First-principles data

Calculations on LiSb4F13 in I-4 with DFT (r2SCAN) yield an electrons per atom (filled shells, Sb 5s) of 1.7, a band centre from the valence band top (filled shells, Sb 5s) of -4.84 eV, an electrons per atom (filled shells, Sb 5p) of 1.1, a band centre from the valence band top (filled shells, Sb 5p) of -3.66 eV, an electrons per atom (filled shells, F 2p) of 5.6 and a band centre from the valence band top (filled shells, F 2p) of -3.23 eV.
Calculations on AgIn6Ga3 in P21/c with DFT (r2SCAN) yield an electrons per atom (filled shells, Ag 4d) of 9.7, a band centre from the Fermi level (filled shells, Ag 4d) of -5.46 eV, an electrons per atom (filled shells, In 5s) of 1.2, a band centre from the Fermi level (filled shells, In 5s) of -4.88 eV, an electrons per atom (filled shells, In 5p) of 1.7 and a band centre from the Fermi level (filled shells, In 5p) of -3.51 eV.
With r2SCAN+rVV10, we obtain for KAmSe4 in P4/nbm an electrons per atom (filled shells, K 3p) of 6.0, a band centre from the Fermi level (filled shells, K 3p) of -13.73 eV, an electrons per atom (filled shells, Am 6d) of 2.0, an electrons per atom (filled shells, Am 5f) of 6.5, a band centre from the Fermi level (filled shells, Am 5f) of -0.61 eV and an electrons per atom (filled shells, Se 4p) of 4.4.
Calculations on Ca3Pd4Si2 in C2/m with DFT (r2SCAN) yield an electrons per atom (filled shells, Pd 4d) of 9.4, a band centre from the Fermi level (filled shells, Pd 4d) of -3.51 eV, an electrons per atom (filled shells, Si 3p) of 3.3 and a band centre from the Fermi level (filled shells, Si 3p) of -3.15 eV.
With DFT (r2SCAN), we obtain for Ca8Ga2Ge in C2/m an electrons per atom (filled shells, Ga 4s) of 1.6, a band centre from the Fermi level (filled shells, Ga 4s) of -5.96 eV, an electrons per atom (filled shells, Ga 4p) of 3.8, a band centre from the Fermi level (filled shells, Ga 4p) of -1.29 eV, an electrons per atom (filled shells, Ge 4s) of 1.7 and a band centre from the Fermi level (filled shells, Ge 4s) of -8.22 eV.
Calculations on Cr2MnGeN in I4/mcm with DFT (r2SCAN) yield an electrons per atom (filled shells, Ge 4p) of 3.2, a band centre from the Fermi level (filled shells, Ge 4p) of -3.59 eV, an electrons per atom (filled shells, N 2p) of 4.2 and a band centre from the Fermi level (filled shells, N 2p) of -5.97 eV.
With DFT (r2SCAN), we obtain for HfNi5Sb in P4/mmm an electrons per atom (filled shells, Hf 5d) of 3.2, a band centre from the Fermi level (filled shells, Hf 5d) of -3.39 eV, an electrons per atom (filled shells, Ni 3d) of 8.9, a band centre from the Fermi level (filled shells, Ni 3d) of -2.22 eV, an electrons per atom (filled shells, Sb 5s) of 1.7 and a band centre from the Fermi level (filled shells, Sb 5s) of -10.49 eV.
With DFT (r2SCAN), we obtain for CoGe in Pnma an electrons per atom (filled shells, Co 3d) of 7.9, a band centre from the valence band top (filled shells, Co 3d) of -2.20 eV, an electrons per atom (filled shells, Ge 4s) of 1.5, a band centre from the valence band top (filled shells, Ge 4s) of -9.13 eV, an electrons per atom (filled shells, Ge 4p) of 2.9 and a band centre from the valence band top (filled shells, Ge 4p) of -4.02 eV.
Calculations on Ag2CuAl in P4mm with DFT (r2SCAN) yield an electrons per atom (filled shells, Ag 4d) of 9.8, a band centre from the Fermi level (filled shells, Ag 4d) of -5.21 eV, an electrons per atom (filled shells, Cu 3d) of 9.8, a band centre from the Fermi level (filled shells, Cu 3d) of -3.55 eV, an electrons per atom (filled shells, Al 3p) of 2.7 and a band centre from the Fermi level (filled shells, Al 3p) of -4.18 eV.
Calculations on C2H4ONF in P-1 with r2SCAN+rVV10 yield an electrons per atom (filled shells, N 2p) of 4.1, a band centre from the valence band top (filled shells, N 2p) of -4.84 eV, an electrons per atom (filled shells, F 2p) of 5.2 and a band centre from the valence band top (filled shells, F 2p) of -4.41 eV.
Calculations on C2H8CoMoN2O4 in P21/c with r2SCAN+rVV10 yield an electrons per atom (filled shells, Mo 4d) of 3.5, a band centre from the valence band top (filled shells, Mo 4d) of -5.64 eV, an electrons per atom (filled shells, C 2p) of 2.9, a band centre from the valence band top (filled shells, C 2p) of -6.58 eV, an electrons per atom (filled shells, O 2p) of 4.8 and a band centre from the valence band top (filled shells, O 2p) of -4.15 eV.
With DFT (r2SCAN), we obtain for NiCu4Zn4 in I4/mmm an electrons per atom (filled shells, Ni 3d) of 9.1, a band centre from the Fermi level (filled shells, Ni 3d) of -1.66 eV, an electrons per atom (filled shells, Cu 3d) of 9.8, a band centre from the Fermi level (filled shells, Cu 3d) of -3.30 eV, an electrons per atom (filled shells, Zn 3d) of 10 and a band centre from the Fermi level (filled shells, Zn 3d) of -7.81 eV.
With DFT (r2SCAN), we obtain for Zn3Ti2O7 in Cmc21 an electrons per atom (filled shells, Zn 3d) of 9.9, a band centre from the valence band top (filled shells, Zn 3d) of -4.41 eV, an electrons per atom (filled shells, Ti 3d) of 1.9, a band centre from the valence band top (filled shells, Ti 3d) of -3.34 eV, an electrons per atom (filled shells, O 2p) of 5.1 and a band centre from the valence band top (filled shells, O 2p) of -2.54 eV.
Calculations on Yb3Pd4Ge4 in Immm with DFT (r2SCAN) yield an electrons per atom (filled shells, Yb 5d) of 2.0, a band centre from the Fermi level (filled shells, Yb 5d) of -3.66 eV, an electrons per atom (filled shells, Yb 4f) of 13.6, a band centre from the Fermi level (filled shells, Yb 4f) of -0.58 eV, an electrons per atom (filled shells, Pd 4d) of 9.2 and a band centre from the Fermi level (filled shells, Pd 4d) of -3.47 eV.
With DFT (r2SCAN), we obtain for Ca3NiGe3 in C2/m an electrons per atom (filled shells, Ni 3d) of 8.9, a band centre from the Fermi level (filled shells, Ni 3d) of -1.75 eV, an electrons per atom (filled shells, Ge 4s) of 1.6, a band centre from the Fermi level (filled shells, Ge 4s) of -8.43 eV, an electrons per atom (filled shells, Ge 4p) of 3.6 and a band centre from the Fermi level (filled shells, Ge 4p) of -2.34 eV.
Calculations on VB3 in C2/m with DFT (r2SCAN) yield an electrons per atom (filled shells, V 3d) of 3.9, a band centre from the Fermi level (filled shells, V 3d) of -3.10 eV, an electrons per atom (filled shells, B 2p) of 2.4 and a band centre from the Fermi level (filled shells, B 2p) of -5.46 eV.